* HfB₂O₅ [No. 14]: rVV10 unit cell volume 280.0 Å³, number of formula units Z 4, volume per atom 8.750 Å³
* CaScCu₂Al₂ [No. 164]: DFT (PBEsol) cell volume (Z = 1) 112.1 Å³
* double perovskite Ba₂CoWO₆: revPBE+D3 cell volume V (Z = 4) 533.6 Å³
* K₂PdF₃Br [No. 38]: SevenNet-l3i5 (machine-learned potential) unit cell volume 301.3 Å³, number of formula units Z 2
* CsCl-type YRh: DFT (PBEsol) volume of the unit cell (Z = 1) 38.85 Å³
* Ti₆In₂P [No. 189]: DFT (PBEsol) unit-cell volume 154.4 Å³, number of formula units Z 1
* Sn₆SiS₆O₂ [No. 44]: r2SCAN+rVV10 volume of the conventional unit cell 741.9 Å³, number of atoms in the cell 30, volume per atom 24.73 Å³
* SrCuCrF₆ [No. 4]: r2SCAN+U cell volume 931.7 Å³, number of atoms in the cell 72
* indium monotelluride [No. 12]: PBE+D3(BJ) volume of the unit cell 241.9 Å³, number of formula units Z 4
* ZrNiSi4 [R-3m]: MS0 unit cell volume (hexagonal axes, Z = 3) 280.3 Å³
* copper indium diselenide [No. 121]: PET-MAD-S 1.6 (machine-learned potential) cell volume (Z = 4) 422.2 Å³
* V₃Pt₅ [No. 65]: DFT (PBEsol) cell volume V 225.9 Å³, number of formula units Z 2